DFT results

- HfNi4Hg (F-43m, cubic): LDA volume 12.6 Å³ per atom